{"formula": "Sr4LaO10B3", "sg": "Cm", "xc": "r2SCAN shifted to the HSE06 gap", "onset of direct absorption at 1 per μm [eV]": 6.53, "theoretical onset above band gap [eV]": 0.81, "onset of direct absorption at 10 per μm [eV]": 6.99, "direct absorption at 589 nm [per μm]": 0.00, "efficiency of an ideal solar cell 0.5 μm thick by direct absorption [%]": 0.0}